Calculated properties

Compound & Space group & Functional & Result \\
\hline
Na3TeF & Pm-3m & r2SCAN & unit-cell volume 101.1 Å³; number of atoms in the cell 5; volume per atom 20.22 Å³ \\
Ca6IrZn2 & P21/c & r2SCAN & volume of the conventional unit cell 565.0 Å³; number of atoms in the cell 18 \\
Au2MgSiS3Se & Cm & PET-OMat-S (machine-learned potential) & unit cell volume (Z = 2) 365.3 Å³ \\
PbS$_2$ & P6$_3$mc & r2SCAN+rVV10 & unit cell volume 145.5 Å³; number of atoms in the cell 6 \\